Calculated properties

Formula  Space group  Functional  Result
intermetallic TiCu3Zn9  C2/m, #12  DFT-r2SCAN  elastic constant (C46) -0.5 GPa
Y2AlF9  P-3m1  DFT-r2SCAN  energy above hull 73 meV/atom; cohesive energy 5.85 eV/atom; density 3.03 g/cm³